Calculated properties

Rb<sub>3</sub>Au<sub>2</sub>Br (I4/mmm); AFQMC on the volume (with the RPA's size correction); auxiliary-field QMC bulk modulus B 15.2 GPa; volume from auxiliary-field quantum Monte Carlo 40.85 Å³/atom; relative change in cell volume on going from DFT to auxiliary-field QMC -2.6 %